1. tetragonal BaBe₂Ge₂ (No. 139): DFT-PBE crystallographic density Dx 5.32 g/cc, E_hull (compound itself excluded from the hull) 148 meV per atom, cohesive energy (E_coh) 3.54 eV atom⁻¹, DOS(EF) 0.19 per eV per atom